Simulation summary

| Compound | Space group | System | Method | Remark | Result | expt. |
|---|---|---|---|---|---|---|
| TiSn5O12 | No. 7 | - | HSE06 | - | density 6.53 g/cm³; energy above competing phases 16 meV/atom | - |
| MoRe2As7 | No. 139 | - | r2SCAN+rVV10 | - | density 9.77 g/cm³; energy above competing phases -53 meV/atom; cohesive energy 4.56 eV/atom | - |
| CaInF6 | No. 225 | -3% biaxial strain in the (001) plane | r2SCAN | - | density 2.919 g/cm³; mean distance to the nearest neighbour 2.061 Å; shortest distance from Ca to its first shell of neighbours 2.163 Å; longest distance from Ca to its first shell of neighbours 2.262 Å; strain normal to the (001) plane 0.738 % | - |
| Ag14Co16Mn4TeO42 | P3 | - | r2SCAN+U+rVV10 | - | density 6.91 g/cm³; energy above competing phases 76 meV/atom | - |
| FrAcPo2 | No. 225 | - | r2SCAN+rVV10 | - | density 8.90 g/cm³; energy above competing phases 275 meV/atom | - |
| AgHf(BO3)2 | No. 15 | - | r2SCAN | - | density 6.12 g/cm³ | - |
| Hf4Co7Si4 | No. 215 | - | r2SCAN | - | density 10.21 g/cm³; energy above competing phases 91 meV/atom; cohesive energy 5.73 eV/atom; states at Fermi level 0.35 per eV per atom | - |
| Si0.82Na0.12Ca0.06O1.76 glass | - | - | r2SCAN+rVV10 | a learned potential made the glass | density 2.36 g/cm³ | - |
| TiTaInC | No. 187 | - | r2SCAN | - | density 9.746 g/cm³; mean distance to the nearest neighbour 2.359 Å; lattice constant a 3.117 Å; lattice constant c 14.40 Å; mean distance from the Ta site to its 3 nearest neighbours 2.193 Å | - |
| Sr4RuO6 | No. 167 | - | r2SCAN | - | density 5.59 g/cm³; energy above competing phases -2 meV/atom; cohesive energy 5.36 eV/atom | - |
| glassy Cu12Si15Zr73 | - | - | r2SCAN | a learned potential made the glass | density 6.382 g/cm³; mean coordination 12.123; mean bond length 3.071 Å; formation energy -0.237 eV/atom | - |
| Y4CdAuZn2 | P2/m | 2 + 2 superlattice | r2SCAN | - | density 7.010 g/cm³; mean distance to the nearest neighbour 3.068 Å; lattice constant a 10.20 Å; lattice constant b 3.621 Å; lattice constant c 10.21 Å; β of the conventional cell 90.36 ° | - |
| Sc2Ti6C7 | No. 12 | - | r2SCAN | - | density 4.45 g/cm³; energy above competing phases 15 meV/atom; cohesive energy 6.85 eV/atom; states at Fermi level 0.19 per eV per atom | - |
| In0.41Sn0.35Ga0.24O1.675 glass | - | - | r2SCAN+rVV10 | a learned potential made the glass | density 6.460 g/cm³; Young's modulus 118.767 GPa; mean coordination of the cations 5.509; mean bond length 2.071 Å; formation energy -1.822 eV/atom | - |
| MnGa2 | P-1 | - | r2SCAN+rVV10 | - | density 7.25 g/cm³; energy above competing phases 77 meV/atom; cohesive energy 3.29 eV/atom; states at Fermi level 0.49 per eV per atom | - |
| SrYF5 | No. 15 | - | r2SCAN | - | density 4.74 g/cm³; cohesive energy 5.86 eV/atom | - |
| Y3Al3V2O12 | No. 230 | - | r2SCAN+U | - | density 4.70 g/cm³; energy above competing phases -4 meV/atom | - |
| Sc3MgIr4 | No. 166 | - | r2SCAN | - | density 11.98 g/cm³; energy above competing phases -1 meV/atom; cohesive energy 6.23 eV/atom; states at Fermi level 0.36 per eV per atom | - |
| CaYP2 | R-3m | - | r2SCAN | - | density 3.31 g/cm³; energy above competing phases 191 meV/atom; cohesive energy 4.64 eV/atom; states at Fermi level 0.74 per eV per atom | - |
| In5N4As | No. 160 | - | r2SCAN | - | density 6.596 g/cm³; mean distance to the nearest neighbour 2.208 Å; lattice constant a 3.653 Å; lattice constant c 46.07 Å; mean distance from the As site to its 4 nearest neighbours 2.560 Å | - |
| Sb17Se83 glass | - | - | r2SCAN+rVV10 | a learned potential made the glass | density 4.707 g/cm³; mean coordination 2.25; mean bond length 2.502 Å; formation energy -0.00893 eV/atom | - |
| Ba3(AsO4)2 | No. 166 | - | r2SCAN | - | density 5.57 g/cm³; energy above competing phases -171 meV/atom; cohesive energy 5.18 eV/atom | density 5.6 g/cm³ (trigonal) |
| TlSn2Se3 | Immm | - | r2SCAN+rVV10 | - | density 6.99 g/cm³; energy above competing phases 49 meV/atom; cohesive energy 3.33 eV/atom; states at Fermi level 0.39 per eV per atom | - |
| NbMn6Al6Si8 | No. 107 | - | r2SCAN | - | density 5.17 g/cm³; energy above competing phases 76 meV/atom; cohesive energy 4.31 eV/atom; states at Fermi level 0.20 per eV per atom | - |